crystal  symmetry  functional  calculated band-gap energy [eV]
SbO2F  C2/c, no. 15  r2SCAN  2.25